DFT results

crystal  space group  method  result
Cs3SbSe4  I-43m, #217  r2SCAN+rVV10  unit cell volume (16 atoms) 634.2 Å³
In2GaSbAs2  Imm2, #44  PET-OMat-S (machine-learned potential)  volume of the unit cell 356.2 Å³; number of formula units Z 2
Cs2GaSbBr6  Fm-3m, #225  r2SCAN+rVV10  unit cell volume (40 atoms) 1433 Å³
CaAgTeI  C2/m, #12  SevenNet-l3i5+D3(BJ) (machine-learned potential)  cell volume (16 atoms) 500.3 Å³; volume per atom 31.27 Å³
Pd3SeS5  R3, #146  r2SCAN+D3(BJ)  unit cell volume (hexagonal axes) 479.9 Å³; number of atoms in the cell 27
ZrRuZn4  F-43m, #216  r²SCAN  unit cell volume (Z = 4) 346.3 Å³
ScPtCo4  F-43m, #216  SevenNet-l3i5 (machine-learned potential)  cell volume V (Z = 4) 319.8 Å³
TbPt4Ag  Cmmm, #65  r²SCAN  unit cell volume (12 atoms) 222.5 Å³; volume per atom 18.54 Å³
Sc2Mg4Cu5Zn3  R-3m, #166  r²SCAN  unit cell volume (hexagonal axes, Z = 3) 660.2 Å³
ZnMg  R-3m, #166  HSE  conventional cell volume (hexagonal axes) 228.8 Å³; number of atoms in the cell 12; volume per atom 19.07 Å³
Ti3Mn5Al  C2/m, #12  r²SCAN  conventional cell volume 517.7 Å³; number of atoms in the cell 36; volume per atom 14.38 Å³
TaCr2AlC2  P6_3/mmc, #194  GGA-PBEsol  cell volume 133.9 Å³; number of formula units Z 2
V2CrCo9  P4/mmm, #123  HSE  conventional cell volume (12 atoms) 122.8 Å³
Heusler ScPd2In  Fm-3m, #225  r²SCAN  unit cell volume 278.6 Å³; number of atoms in the cell 16
ScPtNiGa  P63mc  r²SCAN  volume of the conventional unit cell (8 atoms) 125.6 Å³
Sc6Bi2P  P-62m  SCAN+rVV10  unit cell volume (9 atoms) 199.3 Å³
CsRb2V3F12  P-1  r2SCAN+U  cell volume 310.7 Å³; number of atoms in the cell 18
Nb3WAl2B2  P3m1  r²SCAN  volume of the conventional unit cell (Z = 1) 118.7 Å³
TiNi2Al4Si3  I4/mmm  GGA-PBE  unit cell volume 289.8 Å³; number of formula units Z 2
KZn4(BO3)3  P2/c, #13  HSE  cell volume V (Z = 2) 441.3 Å³
YbZnPb  P6_3mc, #186  r²SCAN  cell volume (Z = 2) 144.3 Å³
Li5Ti7O16  Pnnm, #58  r²SCAN  unit cell volume 583.0 Å³; number of atoms in the cell 56
LiHgVO4  Ima2, #46  r²SCAN  volume of the conventional unit cell 344.7 Å³; number of atoms in the cell 28
Ca2Zn3Ge  Pmc21  r2SCAN+rVV10  unit cell volume (12 atoms) 241.9 Å³
RbK2ScBr6  R3, #146  rev-vdW-DF2  unit cell volume (hexagonal axes, Z = 3) 1120 Å³
ThSi2-type BaGe2  I41/amd  r²SCAN  cell volume (12 atoms) 338.3 Å³
Ag2ZnSiSSe3  Cm  r²SCAN  conventional cell volume 745.9 Å³; number of atoms in the cell 32
Sn2Pt2S7Se  P3m1, #156  PET-OMat-S+D3(BJ) (machine-learned potential)  cell volume V (12 atoms) 240.3 Å³
CuNi5Al2  I4/mmm, #139  EAM (force field)  volume of the unit cell (16 atoms) 195.9 Å³; volume per atom 12.24 Å³
ZrIrP  F-43m  r²SCAN  conventional cell volume (12 atoms) 217.3 Å³
BaZn2Ga2  P4/nmm  r²SCAN  cell volume V (10 atoms) 219.4 Å³
ScSeF  I4/m, #87  r²SCAN  unit cell volume 456.7 Å³; number of atoms in the cell 24